First-principles data

hafnium indium carbide MAX phase [#194]
functional: OFR2
calculated electronic band gap: 0.00 eV
measured: band gap = 0 eV (211 MAX phase, a metal, no gap)

AgInSTe [#24]
functional: GW (G0W0@HSE06)
calculated electronic band gap: 1.33 eV